Within DFT-r2SCAN, Ir3Co2Ti3 (space group P-62m, #189) (-2.4% axial strain in the [0001] direction) is found to have a lattice parameter along the a axis of 6.629 Å, a c of 2.837 Å, a density of 12.89 g/cm³, an average nearest-neighbor distance of 2.508 Å, a minimum first-shell coordination distance d_min of Ir of 2.590 Å and a maximum first-shell bond length around iridium of 2.837 Å.
Within r²SCAN+rVV10, C16H13FO3S (space group P-1, #2) is found to have a ⟨V_Bader⟩(C) of 10.2 Å^3, a ⟨V_Bader⟩(H) of 6.6 Å^3, a ⟨V_Bader⟩(O) of 17.2 Å^3, a ⟨V_Bader⟩(S) of 6.7 Å^3 and a ⟨V_Bader⟩(F) of 16.4 Å^3.
PbCu4Se4O12Br2 (space group C2/c, #15) was studied in DFT-HSE06, where its magnitude of the largest Cu magnetic moment within atomic spheres equals 0.76 Bohr magnetons.
Within DFT-r2SCAN, a (011)-oriented Al2La4O9 surface (space group P21/c, #14) (terminated by O over O and 2 Al) is found to have a vertical relaxation of surface oxygen (negative towards the centre of the slab) of 0.00 Å.
A manganese-on-hafnium substitution in Hf2N2S (space group Immm, #71) was studied in r²SCAN with HSE06 band edges (remark: further charges may be stable), where its number of unpaired electrons (q = 0) equals 3, its number of unpaired electrons (q = -1) equals 4 and its number of unpaired electrons (q = -2) equals 5.
ScKS2 (space group R-3m, #166) was studied in DFT-r2SCAN, where its in-plane electron effective mass m*ab equals 0.66 m0 and its electron effective mass along c equals 1.1 m0.
GaPdNi (space group P4/nmm, #129) was studied in DFT-r2SCAN, where its nickel 3d density of states at the Fermi energy per eV per nickel atom equals 0.75, its palladium 4d density of states at the Fermi energy per eV per palladium atom equals 0.23, its gallium 4s density of states at the Fermi energy per eV per gallium atom equals 0.11 and its gallium 4p density of states at the Fermi energy per eV per gallium atom equals 0.28.
When the interface of InGaZnO4 with Al2O3 is measured, the valence band offset is 0.95 eV (InGaZnO4's edge is the higher, film) and the conduction band offset is 2.35 eV (Al2O3's edge is the higher, film). R3m InGaZnO4(11-20) on R-3c Al2O3(01-12) was studied in r²SCAN+rVV10 with HSE06 band edges, where its hole barrier from InGaZnO4 into Al2O3 equals 0.81 eV and its electron barrier from Al2O3 into InGaZnO4 equals -4.40 eV.
Within r²SCAN with HSE06 band edges, a nitrogen-on-oxygen substitution in AgNa3O2 (space group Ibam, #72) (at the allowed chemical potentials that minimize its formation energy) is found to have a defect formation energy ΔHD,q (q = +1, EF = EV) of 4.14 eV, a defect formation energy ΔHD,q (q = 0, EF = EV) of 3.81 eV and a defect formation energy ΔHD,q (q = -1, EF = EV) of 5.42 eV.
Within DFT-r2SCAN, a (102)-oriented Cu2Y2O5 surface (space group Pna21, #33) (remark: may be polar) is found to have a surface formation energy of 1.15 J/m².
Within DFT-r2SCAN, CuTa2Si (space group Amm2, #38) is found to have an average volume per atom of 15.0 Å³ per atom.
La7TlCl12 (space group R-3, #148) was studied in r²SCAN+rVV10, where its magnetic polarization J equals 0.038 T.
Within DFT-r2SCAN, ZnPt2La2 (space group P4/mbm, #127) is found to have a plasma frequency of 3.89 eV, a root-mean-square Fermi velocity of 4.58 ×10⁵ m/s, an interconnect figure of merit ρλ of 15.7 ×10⁻¹⁶ Ω m², a plasma frequency along the direction where it is lowest of 3.81 eV, a largest principal plasma frequency of 4.06 eV and a ρλ product along the best axis of 13.4 ×10⁻¹⁶ Ω m².
Within DFT-r2SCAN, Ga4NP2As (space group Cm, #8) (under biaxial strain of +2.4% in the (001) plane) is found to have a frequency of the lowest Γ-point optical mode (negative values denote imaginary frequencies) of 80.99 cm⁻¹.
Within r²SCAN with HSE06 band edges, an arsenic-on-silicon substitution in chalcopyrite-type ZnSiP2 is found to have a number of unpaired electrons (q = +1) of 0.00, a number of unpaired electrons (q = 0) of 1 and a number of unpaired electrons (q = -1) of 0.00.
Within DFT-r2SCAN, a neutral F interstitial in K3NaP2O6F2 (space group P-3m1) (42-atom cell, from the pure elements) is found to have an E_form of -0.21 eV.